Simulation summary

## V6RhPd in Pm-3, #200
r²SCAN results
shortest V–V distance: 2.36 Å
minimum vanadium–rhodium bond distance d_min: 2.66 Å
minimum vanadium–palladium bond distance d_min: 2.67 Å

## CrNiIr6 in P4/mmm, #123
r²SCAN results
minimum chromium–iridium bond distance d_min: 2.68 Å
shortest Ir–Ir distance: 2.68 Å
minimum nickel–iridium bond distance d_min: 2.68 Å

## Y6Pt2Sn in Immm, #71
r²SCAN results
minimum yttrium–platinum bond distance d_min: 2.76 Å
minimum yttrium–tin bond distance d_min: 3.14 Å

## K2AgAuCl6 in C2/m, #12
r²SCAN+rVV10 results
minimum gold–chlorine bond distance d_min: 2.33 Å
minimum silver–chlorine bond distance d_min: 2.42 Å
minimum potassium–chlorine bond distance d_min: 3.18 Å

## Nb4PtC2 in Cmcm, #63
r²SCAN results
minimum niobium–carbon bond distance d_min: 2.18 Å
minimum niobium–platinum bond distance d_min: 2.64 Å

## Sc4Co2NiIr in R-3m
r²SCAN results
minimum scandium–cobalt bond distance d_min: 2.74 Å
minimum scandium–iridium bond distance d_min: 2.75 Å
minimum scandium–nickel bond distance d_min: 2.75 Å

## SrY2S4 in Pnma
r²SCAN results
minimum yttrium–sulfur bond distance d_min: 2.68 Å
minimum strontium–sulfur bond distance d_min: 3.09 Å

## ordered Ba0.1Sr0.4Ca0.5 in P4/mmm, #123
r²SCAN results
minimum strontium–calcium bond distance d_min: 4.11 Å
shortest Ba–Ba distance: 4.16 Å

## TaNi12In3 in P4/mmm, #123
r²SCAN results
shortest Ni–Ni distance: 2.54 Å
minimum tantalum–nickel bond distance d_min: 2.54 Å
minimum nickel–indium bond distance d_min: 2.60 Å

## CsBaF3 in C2/c
r²SCAN results
minimum barium–fluorine bond distance d_min: 2.56 Å
minimum cesium–fluorine bond distance d_min: 2.97 Å

## BaMgAg2Zn2 in P-3m1, #164
r²SCAN results
minimum silver–zinc bond distance d_min: 2.64 Å
minimum magnesium–silver bond distance d_min: 2.96 Å
minimum barium–zinc bond distance d_min: 3.60 Å

## CsCoFe2Cl8 in P-1, #2
r²SCAN+U+rVV10 results
minimum iron–chlorine bond distance d_min: 2.22 Å
minimum cobalt–chlorine bond distance d_min: 2.41 Å
minimum cesium–chlorine bond distance d_min: 3.46 Å